Calculated properties

At the DFT-HSE06 level, Mg3Cd(O2)F6 [R-3] shows a theoretical energy gap of 5.0 eV.
According to DFT-r2SCAN, Sr₃Pt₂Ga₃ [Cmcm, no. 63] has an interband part of Im ε(ω) at a photon energy of 3 eV of 8.3 and an interband part of Im ε(ω) at a photon energy of 5 eV of 5.4.
According to DFT-r2SCAN, skutterudite Rh₂Ge₃S₃ has a 11 component of the elastic stiffness tensor in Voigt notation of 221 GPa, a 12 component of the elastic stiffness tensor in Voigt notation of 69.3 GPa, a 13 component of the elastic stiffness tensor in Voigt notation of 74.2 GPa, a 33 component of the elastic stiffness tensor in Voigt notation of 223 GPa, a 44 component of the elastic stiffness tensor in Voigt notation of 79.0 GPa and a 14 component of the elastic stiffness tensor in Voigt notation of 4.8 GPa.
At the r2SCAN+rVV10 level, potassium tetrabromogallate [R3c, no. 161] shows an electron effective mass of 0.62 m₀.